Simulation summary

orthorhombic copper germanate | PBE0 | spin magnetic moment of Cu: 0.76 μB